Calculated properties

compound & space group & case & theory & result \\
\hline
TaP$_{2}$Se$_{6}$ & R3, no. 146 & - & r²SCAN+rVV10 & field gradient Vzz (Ta) -0.78 ×10²¹ V/m²; field gradient's asymmetry (Ta) 0.00; quadrupole coupling size (Ta) 59.7 MHz; highest NQR line (Ta) 12.8 MHz \\
CrSbS$_{4}$ & C2/m, no. 12 & temp. 600 K & r²SCAN+rVV10 & median speed (heat carriers along the best direction) 3.0 km/s; median lifetime (heat carriers along the best direction) 8.5 ps \\
ZnInGaO$_{4}$ & Cmcm, no. 63 & electron carriers & HSE06 + SOC & Seebeck coefficient at 300 K (doping 1e+18 per cm³) -312 μV/K; Seebeck coefficient at 300 K (doping 1e+19 per cm³) -135 μV/K; Seebeck coefficient at 300 K (doping 1e+20 per cm³) -35 μV/K \\
Nb$_{2}$Cd$_{3}$Ir$_{3}$ & R-3m, no. 166 & superlattice period 1 + 1 & PBEsol & density of states within about 0.4 eV of the Fermi level 0.758 states/eV per atom \\